Computed values

Mg5Se3Te2 (space group Imm2); DFT (PBEsol); cell volume per atom: 28.8 A^3/atom
CaC4O4 (space group I41/amd); RS-DDH; calculated E_gap: 7.02 eV
ScZrAs2 (space group I41/amd); DFT (r2SCAN); real part of the dielectric constant at a wavelength of 633 nm: 6.9; imaginary part of the relative permittivity at 633 nm: 9.0
Sr2Ni3Zn2 (space group C2/m); DFT (r2SCAN); number of electrons in occupied 3d states per Ni atom: 9.1; Ni 3d-band center vs. E_F (occupied states): -1.65 eV; number of electrons in occupied 3d states per Zn atom: 10; Zn 3d-band center vs. E_F (occupied states): -7.40 eV
Mg3MoN3 (space group Cmcm); r2SCAN+U and PBEsol+U (remark: has imaginary modes); clamped-ion dielectric permittivity ε(∞): 10.5; refractive index: 3.25; linear birefringence: 1.387; electronic zero-frequency reflectivity R(0): 0.280; electronic polarizability: 15.8 Å³ per formula unit; largest ω_LO among the polar modes: 823 cm-1
Mg₅CdO₆ (space group #12), Co_Mg center, 2a (0, 0, 0); r2SCAN with HSE06 band edges; zero-phonon line for electron capture in charge state +2: 3.90 eV; Franck–Condon shift for electron capture at charge +2: 0.81 eV; mean phonon energy E_ph for capture of an electron by the +2 charge state: 70 meV; HR factor S, lower limit (e⁻ capture, charge state +2): 11.6; luminescence band maximum for radiative capture of an electron by the defect with charge +2: 3.09 eV
Ag3Ga2AlSe6 (space group I-4), Ge substituting for Ga (site 2 of 3), 1 in 4; DFT (PBEsol); substitution energy E_sub: 1.49 eV
NiPdS4 (space group C2/c); r2SCAN+rVV10; elastic constant C11: 226 GPa; elastic constant C12: 18.5 GPa; elastic constant C13: 71.2 GPa; elastic constant C22: 28.6 GPa; elastic constant C23: 16.2 GPa; elastic constant C33: 223 GPa
In₆MoO₁₂ (space group #148), (10-11) face, top layer InO₂, then In; DFT (r2SCAN); γ_surf: 1.18 J/m^2
Ni₃Pd₃Cd₂ (space group #164), 2/2 superlattice; hybrid DFT (HSE06) (remark: doubtful: the run may have ended in a false, metastable or unconverged electronic or spin state); mean density of states in a window of roughly ±0.4 eV centred on E_F: 0.321 states/eV per atom; spin polarization P close to the Fermi level: -21.04 %; largest local magnetic moment (spin contribution): 0.901 μB
Mg₂Ge₂As₃P (space group #5); DFT (r2SCAN); elastic constant C46: 3.1 GPa
La₂MnO₂Se₂ (space group #36); DFT (r2SCAN); specific heat c_v at 298 K: 0.302 J/(g K)
AgCu₃F₉ (space group #4); r2SCAN+U; E_f: -1.62 eV per atom
ScRuSi (space group Pnma); DFT (r2SCAN); resistivity–mean free path product along the worst axis: 23.9 ×10⁻¹⁶ Ω m²
GeSi3O8 (space group P3221), interstitial O; r2SCAN with HSE06 band edges; number of unpaired electrons in the +1 charge state: 1; number of unpaired electrons in the 0 charge state: 0.00; number of unpaired electrons in the -1 charge state: 1; number of unpaired electrons in the -2 charge state: 0.00
defect chalcopyrite CdAl₂Te₄; HSE06@PBE; calculated E_gap: 2.39 eV
Cd₅TeSe₄ (space group #156); r2SCAN+rVV10 and r2SCAN; average high-frequency dielectric constant ε_∞: 6.67
SrLaBi₃Nb₂O₁₁Te (space group #4); r2SCANh; calculated E_gap: 0.75 eV
CrIr2 (space group Pnma); DFT (r2SCAN) (remark: The state that began with all its spins parallel has moments of quite other sizes, and lies 108 meV per spin above this order in r2SCAN, which is far less than in the model. So its spins don't follow the model, and none of these values can be relied on); ⟨μ_spin(Cr)⟩ including induced moments: 1.24 μB
LaYSc₄ (space group #63); DFT (r2SCAN); V_zz at the La nucleus: 16.8 ×10²¹ V/m²; magnitude of the La quadrupole coupling constant: 83.7 MHz; highest zero-field quadrupole resonance frequency of the La nuclei: 17.9 MHz; V_zz at the Y nucleus: 9.06 ×10²¹ V/m²; EFG asymmetry (Y): 0.07
Ge3P4 (space group P-43m), (110) surface; DFT (r2SCAN); γ_surf: 0.77 J/m^2
MgMnAu₂O₆ (space group #15); r2SCAN+U; calculated E_gap: 1.16 eV
Y3Ni7Si4 (space group C2/m); DFT (r2SCAN); E_f: -0.68 eV per atom
Zr/Ge(111) metal-semiconductor junction; r2SCAN with HSE06 band edges; electron barrier height: 0.486 eV; hole barrier height: 0.166 eV
Ta₄V₃Rh (space group #123), Fe_V center (site 3 of 3), on 1 of 12 sublattice sites; hybrid DFT (HSE06); mean density of states in a window of roughly ±0.4 eV centred on E_F: 0.727 states/eV per atom
NaLiCs₂S₂ (space group #12); DFT (r2SCAN); E_f: -1.16 eV per atom
YCrSi₂ (space group #63); DFT (r2SCAN); E_f: -0.58 eV per atom
TiNi₂Cu (space group #59), (001) face, top layer 2 Ni, then Cu; DFT (r2SCAN); work function φ: 4.74 eV
RbGdCuTe3 (space group Cmcm); r2SCAN+rVV10; unscreened plasma frequency: 1.86 eV; root-mean-square Fermi velocity: 2.52 ×10⁵ m/s; bulk resistivity × electron mean free path: 41.2 ×10⁻¹⁶ Ω m²; ħω_p,min: 0.96 eV; largest principal plasma frequency: 2.58 eV; product of bulk resistivity and mean free path (ρ_0λ) along the optimal axis: 22.1 ×10⁻¹⁶ Ω m²
BaZnGe₂O₆ (space group #148); DFT (PBEsol); lowest ω_opt(Γ) (< 0 if imaginary): 65.42 cm-1; mean electronic dielectric constant ε_∞: 3.487; direction-averaged n(0): 1.867; birefringence Δn (n_e − n_o): -0.098
TbOCl (space group #129); DFT (r2SCAN); bulk elastic modulus: 85 GPa
carlfriesite (CaTe₃O₈); DFT (r2SCAN); hole effective mass at 12° from the a axis: 0.60 m_0; b-axis hole mass m_h,b: 2.2 m_0; hole effective mass m_h* at 12° from the (001) normal: 3.4 m_0